{"formula": "m-ZrO₂", "case": "N substituting for O complexed with La substituting for Zr", "xc": "HSE06", "remark": "the host may rearrange around La_Zr–N_O(+4)", "binding energy (positive if they attract) (La_Zr(-1) + N_O(+5) → La_Zr–N_O(+4)) [eV]": 1.35}